amorphous Ge17Te45Se38 / r2SCAN+rVV10 (remark: a learned potential made the glass) / phonon entropy S_ph (T = 300 K) 5.48 k_B per atom / zero-point vibrational energy (ZPVE) 22.7 meV atom⁻¹
amorphous Si84Sr16 oxide / r2SCAN+rVV10 (remark: a learned potential made the glass) / phonon entropy S_ph (T = 300 K) 1.90 k_B per atom / zero-point vibrational energy (ZPVE) 98.2 meV atom⁻¹
amorphous Ta78Hf17Si5 oxide / r2SCAN+rVV10 (remark: a learned potential made the glass) / phonon entropy S_ph (T = 300 K) 2.38 k_B per atom / zero-point vibrational energy (ZPVE) 73.1 meV atom⁻¹
amorphous In2O3-Ga2O3 (molar ratio 57:43) / r2SCAN+rVV10 (remark: a learned potential made the glass) / phonon entropy S_ph (T = 300 K) 2.54 k_B per atom / zero-point vibrational energy (ZPVE) 64.7 meV atom⁻¹
amorphous ZrO2-HfO2-TiO2 (molar ratio 76:12:12) / r2SCAN+rVV10 (remark: a learned potential made the glass) / phonon entropy S_ph (T = 300 K) 2.24 k_B per atom / zero-point vibrational energy (ZPVE) 69.2 meV atom⁻¹
amorphous Sb40Se38S22 (at.%) / r2SCAN+rVV10 (remark: a learned potential made the glass) / phonon entropy S_ph (T = 300 K) 5.10 k_B per atom / zero-point vibrational energy (ZPVE) 25.3 meV atom⁻¹
amorphous Ge22Sb39Se39 (at.%) / r2SCAN+rVV10 (remark: a learned potential made the glass) / phonon entropy S_ph (T = 300 K) 5.23 k_B per atom / zero-point vibrational energy (ZPVE) 23.2 meV atom⁻¹
amorphous SnO2–Ga2O3–ZnO–In2O3 (55.3 mol% SnO2, 14.7 mol% Ga2O3, 27.1 mol% ZnO, 2.9 mol% In2O3) / r2SCAN+rVV10 (remark: a learned potential made the glass) / phonon entropy S_ph (T = 300 K) 2.44 k_B per atom / zero-point vibrational energy (ZPVE) 67.0 meV atom⁻¹